First-principles data

Task: estimate the r²SCAN result for CuMg(SeO4)2 (space group P21/c).
Answer: heat capacity at constant volume (50 K) 35 J/(mol K), heat capacity at constant volume (100 K) 92 J/(mol K), heat capacity at constant volume (200 K) 172 J/(mol K), heat capacity at constant volume (298 K) 215 J/(mol K), heat capacity at constant volume (600 K) 270 J/(mol K) and heat capacity at constant volume (1000 K) 288 J/(mol K)

Task: estimate the PBEsol+DMFT result for vanadium tantalum sulfide (VTaS4) (space group P21212).
Answer: Sommerfeld coefficient γ 25.968 mJ/(mol K²)

Task: estimate the r²SCAN result for TiTaAl intermetallic (space group Pnma).
Answer: energy above hull (E_hull) 64 meV/atom, cohesive energy (E_coh) 5.70 eV/atom, total DOS at the Fermi energy 0.68 per eV per atom, bare Sommerfeld coefficient 4.77 mJ/(mol K²), volumetric mass density 8.43 g/cm³ and formation enthalpy with spin-orbit coupling -0.284 eV/atom

Q: What does a learned potential, harmonic, on a structure that the potential relaxed and DFT didn't give for KMgAsO4 (space group P63)?
A: The MLIP ratio of the top to the bottom of the first phonon gap (1 if gapless) is 1.05, the zero-point energy from a machine-learned potential is 71.0 meV/atom and the vibrational entropy at 298 K from a machine-learning potential is 158.2 J/(mol K).

Q: What does PBEsol+DMFT give for ordered Ru2Ge0.5Si0.5 (space group P4/mmm)?
A: The Sommerfeld coefficient γ is 11.076 mJ/(mol K²).

Q: What does r²SCAN give for lanthanum nickel phosphide (LaNi2P2) (space group I4/mmm)?
A: The vib. entropy (50 K) is 15.0 J/(mol K), the vib. entropy (100 K) is 51.0 J/(mol K), the vib. entropy (200 K) is 112.5 J/(mol K), the vib. entropy (298 K) is 156.5 J/(mol K), the vib. entropy (600 K) is 239.5 J/(mol K) and the vib. entropy (1000 K) is 302.5 J/(mol K).

Task: estimate the r²SCAN result for Pu2C2Br (space group C2/c).
Answer: energy above hull (E_hull) 0.0 meV/atom, cohesive energy (E_coh) 5.47 eV/atom, total DOS at the Fermi energy 0.78 per eV per atom, bare Sommerfeld coefficient 9.20 mJ/(mol K²), volumetric mass density 10.26 g/cm³ and formation enthalpy with spin-orbit coupling -0.847 eV/atom

Q: What does PBEsol+DMFT give for titanium molybdenum vanadium nitride (TiMo3V2N6) (space group P3m1)?
A: The Sommerfeld coefficient γ is 23.22 mJ/(mol K²).

Task: estimate the r²SCAN result for BaZn2(BO3)2 (space group P212121).
Answer: vib. entropy (50 K) 25 J/(mol K), vib. entropy (100 K) 73 J/(mol K), vib. entropy (200 K) 157 J/(mol K), vib. entropy (298 K) 224 J/(mol K), vib. entropy (600 K) 373 J/(mol K) and vib. entropy (1000 K) 500 J/(mol K)

Task: estimate the r²SCAN result for Ba2Ca3InAl5 intermetallic (space group P-6m2).
Answer: energy above hull (E_hull) 9 meV/atom, cohesive energy (E_coh) 3.16 eV/atom, total DOS at the Fermi energy 0.52 per eV per atom, bare Sommerfeld coefficient 13.5 mJ/(mol K²) and volumetric mass density 3.44 g/cm³

Task: estimate the r²SCAN result for zirconium cobalt silicide (Zr2Co3Si4) (space group Cmce).
Answer: energy above hull (E_hull) 21 meV/atom, cohesive energy (E_coh) 5.64 eV/atom, total DOS at the Fermi energy 0.46 per eV per atom, bare Sommerfeld coefficient 9.72 mJ/(mol K²) and volumetric mass density 6.55 g/cm³

Task: estimate the r²SCAN result for scandium molybdenum carbide (Sc3MoC3) (space group Cmcm).
Answer: energy above hull (E_hull) 50 meV/atom, cohesive energy (E_coh) 6.33 eV/atom, total DOS at the Fermi energy 0.53 per eV per atom, bare Sommerfeld coefficient 8.82 mJ/(mol K²) and volumetric mass density 4.51 g/cm³